r2SCAN+rVV10 run on Rb3ScU2S6 [C2/m] finished: energy above hull = 10 meV/atom, cohesive energy = 4.93 eV/atom, states at Fermi level = 0.10 per eV per atom, unenhanced Sommerfeld coefficient = 2.8 mJ/(mol K²), density = 4.96 g/cm³, formation energy with spin-orbit coupling = -1.822 eV/atom
r2SCAN meta-GGA run on rhombohedral Ni₉ZrY₂ [R-3m, rhombohedral] finished: energy above hull = 52 meV/atom, cohesive energy = 4.98 eV/atom, states at Fermi level = 0.90 per eV per atom, unenhanced Sommerfeld coefficient = 25.6 mJ/(mol K²), density = 8.04 g/cm³
r2SCAN+rVV10 run on monoclinic Bi₅In₅La₂ [C2/m, monoclinic] finished: energy above hull = 97 meV/atom, cohesive energy = 3.23 eV/atom, states at Fermi level = 0.41 per eV per atom, unenhanced Sommerfeld coefficient = 11.5 mJ/(mol K²), density = 8.63 g/cm³, formation energy with spin-orbit coupling = -0.364 eV/atom
r2SCAN meta-GGA run on tetragonal Ag₂NaF₄ [I4₁/amd, tetragonal] finished: energy above hull = 54 meV/atom, cohesive energy = 3.18 eV/atom, states at Fermi level = 0.21 per eV per atom, unenhanced Sommerfeld coefficient = 3.50 mJ/(mol K²), density = 5.15 g/cm³
r2SCAN+rVV10 run on monoclinic PuCr₂Tl₃Te₆ [C2/m, monoclinic] finished: energy above hull = 39 meV/atom, cohesive energy = 3.37 eV/atom, states at Fermi level = 0.15 per eV per atom, unenhanced Sommerfeld coefficient = 4.3 mJ/(mol K²), density = 7.88 g/cm³, formation energy with spin-orbit coupling = -0.557 eV/atom
r2SCAN meta-GGA run on orthorhombic Ga₅Pd₆Mg [Cmmm, orthorhombic] finished: energy above hull = 56 meV/atom, cohesive energy = 3.99 eV/atom, states at Fermi level = 0.33 per eV per atom, unenhanced Sommerfeld coefficient = 9.4 mJ/(mol K²), density = 9.55 g/cm³
r2SCAN meta-GGA run on monoclinic TiSc₂ [C2/m, monoclinic] finished: energy above hull = 64 meV/atom, cohesive energy = 4.18 eV/atom, states at Fermi level = 0.65 per eV per atom, unenhanced Sommerfeld coefficient = 4.56 mJ/(mol K²), density = 3.41 g/cm³
r2SCAN meta-GGA run on tetragonal Al₄Ru₅Zr [P4/mmm, tetragonal] finished: energy above hull = 45 meV/atom, cohesive energy = 5.84 eV/atom, states at Fermi level = 0.75 per eV per atom, unenhanced Sommerfeld coefficient = 17.6 mJ/(mol K²), density = 8.29 g/cm³
r2SCAN meta-GGA run on V2ReRu [P4/mmm] finished: energy above hull = 5 meV/atom, cohesive energy = 6.18 eV/atom, states at Fermi level = 0.84 per eV per atom, unenhanced Sommerfeld coefficient = 7.88 mJ/(mol K²), density = 11.88 g/cm³, formation energy with spin-orbit coupling = -0.367 eV/atom
r2SCAN meta-GGA run on triclinic Au₂Ag₂Pt [P-1, triclinic] finished: energy above hull = 35 meV/atom, cohesive energy = 3.69 eV/atom, states at Fermi level = 0.27 per eV per atom, unenhanced Sommerfeld coefficient = 3.15 mJ/(mol K²), density = 15.77 g/cm³, formation energy with spin-orbit coupling = -0.029 eV/atom
r2SCAN meta-GGA run on hexagonal MoTiAs [P-62m, hexagonal] finished: energy above hull = 39 meV/atom, cohesive energy = 5.06 eV/atom, states at Fermi level = 0.35 per eV per atom, unenhanced Sommerfeld coefficient = 2.49 mJ/(mol K²), density = 7.82 g/cm³
r2SCAN meta-GGA run on orthorhombic AlPt₃Y₃ [Cmcm, orthorhombic] finished: energy above hull = 61 meV/atom, cohesive energy = 5.96 eV/atom, states at Fermi level = 0.50 per eV per atom, unenhanced Sommerfeld coefficient = 8.26 mJ/(mol K²), density = 9.71 g/cm³, formation energy with spin-orbit coupling = -1.228 eV/atom